{"formula": "NiPt4Al", "sg": "Cmmm, #65", "xc": "r2SCAN", "CIE L*": 86, "CIELAB a*": -1, "CIELAB b*": 4, "chroma (C*ab)": 4}
{"formula": "NaCaRh4Ge4", "sg": "P4/mmm, #123", "xc": "r2SCAN", "CIE L*": 75, "CIELAB a*": 2, "CIELAB b*": 5, "chroma (C*ab)": 6}
{"formula": "Nb2N3", "sg": "Pnma, #62", "xc": "r2SCAN", "CIE L*": 69, "CIELAB a*": 0.00, "CIELAB b*": -1, "chroma (C*ab)": 1}
{"formula": "BaPd2InSb", "sg": "P4/nmm", "xc": "r2SCAN", "CIE L*": 76, "CIELAB a*": 6, "CIELAB b*": 20, "chroma (C*ab)": 21}
{"formula": "CoGa4", "sg": "R-3m, #166", "xc": "r2SCAN", "CIE L*": 84, "CIELAB a*": -1, "CIELAB b*": -2, "chroma (C*ab)": 2}
{"formula": "TiCoPdSn", "sg": "F-43m, #216", "xc": "r2SCAN", "CIE L*": 71, "CIELAB a*": 4, "CIELAB b*": 0.00, "chroma (C*ab)": 4}
{"formula": "Y2ZnIn3", "sg": "Fmmm, #69", "xc": "r2SCAN", "CIE L*": 79, "CIELAB a*": -2, "CIELAB b*": 1, "chroma (C*ab)": 2}
{"formula": "EuMn2Sb2", "sg": "P-3m1, #164", "xc": "r²SCAN+rVV10", "CIE L*": 68, "CIELAB a*": -1, "CIELAB b*": -3, "chroma (C*ab)": 3}